DFT results

According to derived from VASP (revTPSS) and from the RPA on formation and cohesion (on r2SCAN's orbitals), tetragonal LaIrAs [I4$_1$md, tetragonal] has a RPA–DFT formation energy discrepancy of 0.05 eV/atom.